CsBiF6 (caesium hexafluorobismuthate) (space group R-3, rhombohedral) was studied in PBE0, where its unit cell volume (hexagonal axes, Z = 3) equals 492.7 Å³.